Computed values

## sphalerite-type cadmium selenide, (100) surface
DFT (r2SCAN) results
surface energy: 0.47 J/m^2

## GeTi (space group Cmcm)
DFT (r2SCAN) results
superconducting T$_c$ for a Coulomb pseudopotential of 0.10: 0.11 K
superconducting T$_c$ for a Coulomb pseudopotential of 0.16: 0.00 K

## Ba$_2$GaLaSe$_5$ (space group P$\bar{1}$)
r2SCAN+rVV10 results
centroid of the occupied Ga 4s PDOS (E$_{VBM}$ = 0): -6.97 eV
number of electrons in occupied 4p states per Ga atom: 1.9
number of electrons in occupied 4p states per Se atom: 4.9
centroid of the occupied Se 4p PDOS (E$_{VBM}$ = 0): -1.50 eV

## As$_3$Rh$_6$SiSr (space group P$\bar{6}$m2)
DFT (r2SCAN) results
electrical resistivity along the a axis at 300 K: 31 μΩ-cm
ρ$_c$(300 K): 40 μΩ-cm